Simulation summary

Crystal	Symmetry	Functional	Remark	Result
monoclinic Ce2Si2O7	-	r2SCAN	-	cell volume V (44 atoms) 620.4 Å³; volume per atom 14.10 Å³
Al2CS	R3m	PBEsol	-	unit cell volume (hexagonal axes) 184.1 Å³; number of atoms in the cell 12
ZrSi2Ge3	I-4m2	LDA	-	unit-cell volume 278.3 Å³; number of formula units Z 2; volume per atom 23.19 Å³
HgCdSSe	Cm	PBEsol	-	unit cell volume 428.3 Å³; number of atoms in the cell 16
HgPtCl6	C2/m	LDA	-	unit cell volume (Z = 2) 365.4 Å³; volume per atom 22.84 Å³
potassium zinc selenide K6ZnSe4	P63mc	PET-OMat-S (machine-learned potential)	-	volume of the unit cell 734.4 Å³; number of formula units Z 2
2H-TaS2	P63/mmc	r²SCAN+rVV10	-	unit cell volume 116.5 Å³; number of formula units Z 2
CaFe2Si2	I4/mmm	LDA	doubtful	cell volume 144.2 Å³; number of atoms in the cell 10
GaAlSb2	R3m	PET-MAD-S 1.6 (machine-learned potential)	-	cell volume V (hexagonal axes, 12 atoms) 350.7 Å³
titanium chromium carbide TiCrC2	R-3m	PBEsol	-	volume of the conventional unit cell (hexagonal axes, Z = 3) 107.2 Å³
yttrium gold oxide YAu2O4	C2/c	r2SCAN	-	cell volume (Z = 4) 360.4 Å³; volume per atom 12.87 Å³
Rb2PtC2	P-3m1	PBEsol	-	unit cell volume 128.3 Å³; number of atoms in the cell 5